At the r²SCAN+rVV10 level, C12H12N4O8P2Zn2 (P2_1/c, #14) shows a mean Zn Bader volume of 10.8 Å³, a mean C Bader volume of 9.8 Å³, a mean P Bader volume of 2.9 Å³, a mean O Bader volume of 16.8 Å³, a mean N Bader volume of 12.1 Å³ and a mean H Bader volume of 4.8 Å³. According to r²SCAN, Au2SrP (I-4m2, #119) has an imaginary dielectric function ε2 (interband only) at 3 eV of 23 and an imaginary dielectric function ε2 (interband only) at 5 eV of 6.2.